{"formula": "ZnGeO2", "sg": "Pnma", "xc": "DFT-LDA", "unit cell volume (16 atoms) [Å³]": 232.5}
{"formula": "Ti2TaNb", "sg": "Cmcm", "xc": "r2SCAN meta-GGA", "cell volume V (16 atoms) [Å³]": 283.4}
{"formula": "triclinic LaGaAl2O6", "sg": "P-1", "xc": "r2SCAN meta-GGA", "conventional cell volume [Å³]": 245.2, "number of atoms in the cell": 20}
{"formula": "inverse spinel Cd2SnO4", "sg": "Imma", "xc": "PET-OMAD-S (machine-learned potential)", "unit cell volume (28 atoms) [Å³]": 391.9, "volume per atom [Å³]": 13.99}
{"formula": "hexagonal LiSr2AuSb2", "sg": "P-6m2", "xc": "DFT-LDA", "unit cell volume [Å³]": 156.8, "number of atoms in the cell": 6}
{"formula": "cubic CrFeCoSi", "sg": "F-43m", "xc": "HISS", "remark": "doubtful", "unit cell volume (Z = 4) [Å³]": 200.2}
{"formula": "tetragonal Fe", "sg": "I4/mmm", "xc": "PET-OMat-S (machine-learned potential)", "remark": "doubtful", "unit cell volume (2 atoms) [Å³]": 20.66}
{"formula": "LaScV2O8", "sg": "I-4m2", "xc": "r2SCAN meta-GGA", "cell volume V (Z = 2) [Å³]": 324.0}
{"formula": "BiAsO4", "sg": "I-4", "xc": "MACE-MPA-0 (machine-learned potential)", "volume of the unit cell (Z = 2) [Å³]": 280.8}
{"formula": "cubic Cs2ThMoO6", "sg": "Fm-3m", "xc": "r2SCAN meta-GGA", "volume of the conventional unit cell [Å³]": 640.4, "number of atoms in the cell": 40}
{"formula": "hexagonal BiTaC2", "sg": "P6_3mc", "xc": "r²SCAN+rVV10", "conventional cell volume [Å³]": 153.6, "number of atoms in the cell": 8}
{"formula": "CsPdPaTe3", "sg": "P21/m", "xc": "r²SCAN+rVV10", "conventional cell volume [Å³]": 423.1, "number of atoms in the cell": 12, "volume per atom [Å³]": 35.26}
{"formula": "Y2Ru5SnB2", "sg": "P4/mbm", "xc": "r2SCAN meta-GGA", "volume of the conventional unit cell (Z = 2) [Å³]": 293.0}
{"formula": "SrCdZnSb2", "sg": "P3m1", "xc": "r2SCAN meta-GGA", "conventional cell volume [Å³]": 145.8, "number of formula units Z": 1, "volume per atom [Å³]": 29.16}
{"formula": "monoclinic NaH4BO4", "sg": "P2_1/c", "xc": "PET-OMAD-S+D3(BJ) (machine-learned potential)", "unit cell volume [Å³]": 327.9, "number of atoms in the cell": 40, "volume per atom [Å³]": 8.197}
{"formula": "Ga5As4Sb", "sg": "I-4m2", "xc": "HSE06 hybrid DFT", "unit cell volume (20 atoms) [Å³]": 481.7}
{"formula": "tetragonal IrNi2Cu2Al5", "sg": "P4mm", "xc": "DFT (PBEsol)", "conventional cell volume [Å³]": 125.1, "number of atoms in the cell": 10, "volume per atom [Å³]": 12.51}
{"formula": "orthorhombic Ag2In4BiSbS4", "sg": "C222", "xc": "r2SCAN meta-GGA", "volume of the unit cell (Z = 2) [Å³]": 681.4}
{"formula": "Al", "sg": "Fm-3m", "xc": "DFT (PBEsol)", "unit-cell volume [Å³]": 64.85, "number of atoms in the cell": 4}
{"formula": "monoclinic Ga4Al2SbAs5", "sg": "Cm", "xc": "DFT (PBEsol)", "unit cell volume (Z = 2) [Å³]": 569.5}
{"formula": "trigonal Ge2Sc2Te5", "sg": "P3m1", "xc": "rev-vdW-DF2", "unit cell volume [Å³]": 257.3, "number of atoms in the cell": 9}
{"formula": "triclinic NiMn2VO6", "sg": "P1", "xc": "r²SCAN+rVV10", "unit cell volume [Å³]": 96.70, "number of formula units Z": 1}
{"formula": "LaCr2AlO6", "sg": "R3", "xc": "HSE06 hybrid DFT", "remark": "not the ground state", "unit cell volume (hexagonal axes, Z = 3) [Å³]": 321.2}
{"formula": "tetragonal Fe5Co2Ni", "sg": "P4/mmm", "xc": "MEAM (force field)", "volume of the conventional unit cell [Å³]": 185.6, "number of atoms in the cell": 16}
{"formula": "Rh2PdSn", "sg": "P4/mmm", "xc": "r2SCAN meta-GGA", "unit cell volume [Å³]": 61.52, "number of formula units Z": 1, "volume per atom [Å³]": 15.38}
{"formula": "cubic FeAl", "sg": "Pm-3m", "xc": "WC", "unit-cell volume (Z = 1) [Å³]": 23.10}
{"formula": "triclinic C5H9N3S2", "sg": "P1", "xc": "r²SCAN+D4", "unit cell volume [Å³]": 215.5, "number of atoms in the cell": 19}
{"formula": "IrO2", "sg": "Pa-3", "xc": "r²SCAN+rVV10", "volume of the conventional unit cell [Å³]": 115.6, "number of atoms in the cell": 12}
{"formula": "rhombohedral Al4Ge", "sg": "R-3m", "xc": "DFT-LDA", "cell volume (hexagonal axes, 45 atoms) [Å³]": 1106, "volume per atom [Å³]": 24.57}
{"formula": "rhombohedral Sc3GaAl3P7", "sg": "R3m", "xc": "PET-MAD-S 1.6 (machine-learned potential)", "unit cell volume (hexagonal axes, Z = 3) [Å³]": 958.5, "volume per atom [Å³]": 22.82}
{"formula": "triclinic PbZnBP2O9", "sg": "P-1", "xc": "r2SCAN meta-GGA", "volume of the conventional unit cell [Å³]": 338.2, "number of atoms in the cell": 28, "volume per atom [Å³]": 12.08}
{"formula": "rhombohedral Fe2O3", "sg": "R-3c", "xc": "SevenNet-l3i5 (machine-learned potential)", "unit cell volume (hexagonal axes, Z = 6) [Å³]": 295.6}